DFT results

Sr5Ca3Si4 (Pm) was studied in r²SCAN, where its cell volume equals 372.6 Å³ and its number of atoms in the cell equals 12.
rhombohedral Rh3CaSi7 (R-3c, no. 167) was studied in r²SCAN, where its cell volume (hexagonal axes, Z = 6) equals 993.3 Å³ and its volume per atom equals 15.05 Å³.